First-principles data

We ran HSE06 + spin-orbit coupling on hole-type charge carriers in Mg2BaSi2 in I4/mmm and found that its (PF/τ)_max (300 K) is 1.6 ×10¹⁰ W/(m K² s), its (PF/τ)_max (600 K) is 6.1 ×10¹⁰ W/(m K² s) and its (PF/τ)_max (900 K) is 12 ×10¹⁰ W/(m K² s).

We ran r²SCAN on Sn3La6O2 in I4/mmm and found that its La 5d PDOS per atom integrated over occupied states is 1.8, its EF-referenced center of mass of the occupied La 5d partial DOS is -2.29 eV, its La 4f PDOS per atom integrated over occupied states is 0.2, its EF-referenced center of mass of the occupied La 4f partial DOS is -2.16 eV, its Sn 5s PDOS per atom integrated over occupied states is 1.4 and its EF-referenced center of mass of the occupied Sn 5s partial DOS is -6.93 eV.

We ran r²SCAN on Ca2HoSbO6 in R3 and found that its Sb-site Vzz is 0.74 ×10²¹ V/m², its ηQ(Sb) is 0.00, its magnitude of CQ(Sb) is 9.69 MHz and its max. NQR freq. (Sb) is 2.91 MHz.

We ran r²SCAN on Ga5Ir4Rh in P4/mmm and found that its computed Eg is 0.00 eV.

When VZr2Ba3O9 in C2/m (at 600 K) is calculated with r2SCAN+U, the wavenumber below which modes carry 50% of the heat in a polycrystal with 100 nm grains is 108 cm^-1 and the wavenumber below which modes carry 90% of the heat in a polycrystal with 100 nm grains is 292 cm^-1.

We ran r2SCAN+rVV10 on CsRbCuAs in Ama2 and found that its Cs-site Vzz is -6.07 ×10²¹ V/m², its ηQ(Cs) is 0.06, its magnitude of CQ(Cs) is 0.503 MHz, its max. NQR freq. (Cs) is 0.108 MHz, its Rb-site Vzz is -3.17 ×10²¹ V/m² and its ηQ(Rb) is 0.20.

When C4H12N6O3 in P-1 is calculated with r2SCAN+rVV10, the hole effective mass mh* at 10° to the [011] axis is 3.0 m₀, the hole effective mass mh* at 16° to the [1−10] axis is 6.3 m₀ and the hole effective mass mh* at 14° to the [11−1] axis is 11 m₀.

When NiCaO2 in C2/c is calculated with r2SCAN+U, the total magnetic moment per atom is 0.00 μB/atom.

When Sn2Cs3Br3Cl4 in Immm is calculated with r2SCAN+rVV10, the electron m* (∥ b) is 0.071 m₀ and the effective mass of electrons along the crystallographic a axis is 0.98 m₀.

We ran r²SCAN on RhNiMg4 in I422 and found that its N(EF) is 0.38 per eV per atom.

We ran r2SCAN+U on CrSnO4B in Pnma (at 600 K) and found that its a-axis lattice thermal conductivity of a single 100 nm grain is 2.5 W/(m·K), its κL ∥ b (within one 100 nm grain) is 3.9 W/(m·K) and its c-axis κph within one 100 nm crystallite is 2.7 W/(m·K).

When ZrGeO4 in I4_1/amd is calculated with optPBE-vdW, the ΔEf is -2.75 eV atom⁻¹.

We ran r²SCAN on a (110) slab of Ni2TaHf3 in Fd-3m (no spin) and found that its surface energy is 2.28 J m⁻².

When hexagonal FeGe (+0.8% uniaxial strain along [11-20]) is calculated with PBEsol, the average strain perpendicular to the loading direction is -0.243 %.

When non-crystalline Al–Zr–O–N (24.3 at.% Al, 17.6 at.% Zr, 30.8 at.% O and 27.3 at.% N) is calculated with r2SCAN+rVV10 (remark: a learned potential made the glass), the ε∞ is 4.83 and the ε(0) is 17.6.

We ran r²SCAN on PdAgO2 in I4_122 and found that its computed Eg is 0.07 eV.